Computed values

Compound & Symmetry & Method & Average interband contribution to Im(ε) in the 800–2500 nm range \\
\hline
BaPtBiAs & No. 63 & r2SCAN+rVV10 & 28 \\